Q: What does r2SCAN+rVV10 give for orthorhombic Y₂CN₃Br [No. 65]?
A: The cell volume is 446.6 Å³ and the number of formula units Z is 4.

Task: estimate the r2SCAN+rVV10 result for orthorhombic BiCs₅H₂ [No. 65].
Answer: cell volume V 663.2 Å³ and number of formula units Z 2

Task: estimate the r2SCAN meta-GGA result for hexagonal TlPt₃ [No. 194].
Answer: volume of the unit cell 135.0 Å³, number of atoms in the cell 8 and volume per atom 16.88 Å³

Q: What does r2SCAN meta-GGA give for orthorhombic Bi₃Al₂Ga [No. 44]?
A: The volume of the unit cell (12 atoms) is 386.1 Å³ and the volume per atom is 32.18 Å³.

Task: estimate the GGA-PBE result for cubic Co₄Ti₄Sb₃As [No. 215].
Answer: unit-cell volume 197.5 Å³ and number of formula units Z 1

Q: What does GGA-PBEsol give for LiAlSe2 [I-42d]?
A: The unit cell volume is 369.6 Å³ and the number of formula units Z is 4.

Q: What does GGA-PBE give for monoclinic GeSi₄ [No. 8]?
A: The unit-cell volume is 422.4 Å³ and the number of formula units Z is 4.

Q: What does PET-OMat-S (machine-learned potential) give for hexagonal SiCoGe [No. 189]?
A: The unit cell volume (Z = 3) is 124.8 Å³.

Q: What does PET-MAD-S 1.6 (machine-learned potential) give for trigonal ordered Ba₀.₅Ca₀.₅CuP [No. 164]?
A: The volume of the conventional unit cell (6 atoms) is 124.0 Å³ and the volume per atom is 20.67 Å³.

Q: What does PET-OMat-S (machine-learned potential) give for tetragonal CuNb₈ [No. 139]?
A: The cell volume is 319.1 Å³ and the number of atoms in the cell is 18.

Q: What does r2SCAN meta-GGA give for orthorhombic Ga₂Co₃Hf [No. 65]?
A: The unit cell volume is 314.2 Å³ and the number of atoms in the cell is 24.

Q: What does r2SCAN meta-GGA give for orthorhombic NbW₃Si₈ [No. 65]?
A: The cell volume is 328.7 Å³, the number of formula units Z is 2 and the volume per atom is 13.69 Å³.